rhombohedral tellurium trioxide [No. 167]; r²SCAN+D4; unit cell volume (hexagonal axes, Z = 6) 272.0 Å³
cubic Ag2AlLi [No. 221]; GGA-PBE; unit cell volume 255.2 Å³; number of atoms in the cell 16; volume per atom 15.95 Å³
rhombohedral Hg5MgSe6 [No. 155]; r²SCAN; unit cell volume (hexagonal axes, Z = 3) 1043 Å³; volume per atom 28.96 Å³
tetragonal Pt2ScZn [No. 139]; HSE12s; unit cell volume 125.4 Å³; number of atoms in the cell 8
monoclinic Na2Ni2O6Sn [No. 5]; r²SCAN; unit cell volume 252.3 Å³; number of atoms in the cell 22
orthorhombic BNb2SiTa [No. 26]; GGA-PBE; unit cell volume 143.4 Å³; number of atoms in the cell 10
LuTaGe4 [Amm2]; SCAN+rVV10; unit cell volume 209.3 Å³; number of atoms in the cell 12
C15 Co2Hf; RPBE; unit cell volume (Z = 8) 335.8 Å³
tetragonal Al3CsSb2Te2 [No. 131]; HSE06+D3; unit cell volume (Z = 2) 502.7 Å³
tetragonal CoFe3Rh2Si2 [No. 115]; r²SCAN; unit cell volume 96.88 Å³; number of atoms in the cell 8
tetragonal AgLaSb2 [No. 129]; LDA; unit cell volume (Z = 2) 199.6 Å³
orthorhombic Ge2NiPt [No. 26]; SevenNet-0 (machine-learned potential); unit cell volume (Z = 2) 121.8 Å³; volume per atom 15.23 Å³
hexagonal CsNb3Sn5 [No. 191]; r²SCAN+rVV10; unit cell volume 227.4 Å³; number of atoms in the cell 9; volume per atom 25.27 Å³
triclinic AcCl8MnTl2 [No. 2]; r²SCAN+U+rVV10; unit cell volume (Z = 1) 332.2 Å³; volume per atom 27.68 Å³
LiNbN2 [R-3m]; LDA; unit cell volume (hexagonal axes, 12 atoms) 144.7 Å³
NaCl-type sodium bromide; PET-MAD-S 1.6+D3(BJ) (machine-learned potential); unit cell volume (8 atoms) 204.3 Å³; volume per atom 25.54 Å³
Sn2GeSi3N8 [Pm]; GGA-PBEsol; unit cell volume 176.9 Å³; number of formula units Z 1
SrLi2 [P6/mmm]; r²SCAN; unit cell volume (3 atoms) 103.3 Å³; volume per atom 34.42 Å³
LiCu7Ga8O16 [C2/m]; r²SCANh; unit cell volume (Z = 2) 691.8 Å³
tetragonal BaCa3Se4 [No. 123]; PET-OMAD-S (machine-learned potential); unit cell volume 226.1 Å³; number of formula units Z 1; volume per atom 28.27 Å³
tetragonal Co2FeNi [No. 123]; r²SCAN; unit cell volume (4 atoms) 43.80 Å³
tetragonal HfN2Ti [No. 123]; PET-OMat-S (machine-learned potential); unit cell volume 43.12 Å³; number of atoms in the cell 4
Si2Ge3C7 [Cm]; GGA-PBEsol; unit cell volume 275.7 Å³; number of atoms in the cell 24
tetragonal AuC2Rb [No. 131]; GGA-PBEsol; unit cell volume (Z = 2) 211.2 Å³; volume per atom 26.40 Å³